orthorhombic KCoF4 (space group #36); r²SCAN+U; conventional cell volume (24 atoms) 345.6 Å³; volume per atom 14.40 Å³
NiC2O4 (space group P21/c); r²SCAN+U; conventional cell volume 137.6 Å³; number of atoms in the cell 14
orthorhombic Zr3AlO (space group #63); r²SCAN; conventional cell volume (Z = 4) 344.8 Å³; volume per atom 17.24 Å³
Rb2NaP (space group P63/mmc); rSCAN; conventional cell volume 270.7 Å³; number of atoms in the cell 8
Ba2ScBiO6 (space group R-3); SevenNet-0 (machine-learned potential); conventional cell volume (hexagonal axes) 460.3 Å³; number of atoms in the cell 30; volume per atom 15.34 Å³
tetragonal CsRb2AsO4 (space group #121); HSEsol; conventional cell volume (16 atoms) 342.9 Å³
rhombohedral CaCrCl6 (space group #148); HSE06; conventional cell volume (hexagonal axes, 24 atoms) 598.9 Å³
tetragonal CaCuSF (space group #129); r²SCAN; conventional cell volume (8 atoms) 120.0 Å³
tetragonal YbBi2O4I (space group #123); MACE-MPA-0 (machine-learned potential); conventional cell volume 156.5 Å³; number of formula units Z 1; volume per atom 19.56 Å³
trigonal Ga2AlSbAs2 (space group #156); r²SCAN; conventional cell volume (6 atoms) 149.9 Å³
monoclinic Li2MnCrO4 (space group #15); HSE06; conventional cell volume (Z = 4) 284.2 Å³; volume per atom 8.880 Å³
D023-ZrGa3; GGA-PBE; conventional cell volume 279.8 Å³; number of atoms in the cell 16
HfZrMo4 (space group F-43m); GGA-PBEsol; conventional cell volume 424.2 Å³; number of atoms in the cell 24; volume per atom 17.67 Å³
cubic CoFeNi6 (space group #225); PET-OMat-S (machine-learned potential); conventional cell volume (32 atoms) 348.1 Å³
cubic CaTiO3; r²SCAN+D3; conventional cell volume (Z = 1) 56.65 Å³; volume per atom 11.33 Å³
Pb2SnS2Te (space group P3m1); GGA-PBE; conventional cell volume (6 atoms) 172.9 Å³; volume per atom 28.82 Å³
Fe3Pt (space group Pm-3n); r²SCAN; conventional cell volume (8 atoms) 105.4 Å³
tetragonal Sn2GeSiO8 (space group #82); SevenNet-l3i5 (machine-learned potential); conventional cell volume 251.3 Å³; number of formula units Z 2; volume per atom 10.47 Å³
monoclinic SiSn (space group #8); PET-MAD-S 1.6 (machine-learned potential); conventional cell volume 322.7 Å³; number of formula units Z 6; volume per atom 26.89 Å³
Cs2CuCl4 (space group Pnma); MS2; conventional cell volume (Z = 4) 938.6 Å³; volume per atom 33.52 Å³
trigonal AlGeAsO6 (space group #149); r²SCAN; conventional cell volume (Z = 1) 81.63 Å³
orthorhombic LiO3 (space group #44); SevenNet-0 (machine-learned potential) (remark: doubtful: it relaxed to a cell whose proportions differ from the given one's by over 8%); conventional cell volume 85.24 Å³; number of formula units Z 2
orthorhombic Pb3SnTe4 (space group #65); r²SCAN+rVV10; conventional cell volume 537.3 Å³; number of atoms in the cell 16
monoclinic Al2S2IBr (space group #8); rVV10; conventional cell volume 340.5 Å³; number of atoms in the cell 12
Zr2GaN (space group P63/mmc); GGA-PBEsol; conventional cell volume 126.0 Å³; number of formula units Z 2
tetragonal Hf2SnSb3 (space group #115); HISS; conventional cell volume 140.6 Å³; number of formula units Z 1
orthorhombic In4PNSb2 (space group #38); r²SCAN; conventional cell volume 432.7 Å³; number of atoms in the cell 16
orthorhombic ordered Sn0.5Si0.125Ge0.375 (space group #25); HSE06; conventional cell volume 226.0 Å³; number of atoms in the cell 8
orthorhombic ZrIrSi (space group #62); r²SCAN; conventional cell volume 192.5 Å³; number of atoms in the cell 12
monoclinic Sn3Ge3Se2Te4 (space group #8); r²SCAN+rVV10; conventional cell volume (24 atoms) 676.7 Å³
orthorhombic Ag3Ru4Te8SeCl (space group #31); r²SCAN; conventional cell volume (Z = 2) 782.3 Å³
trigonal ScGe2GaTe5 (space group #156); r²SCAN+rVV10; conventional cell volume (9 atoms) 248.7 Å³; volume per atom 27.63 Å³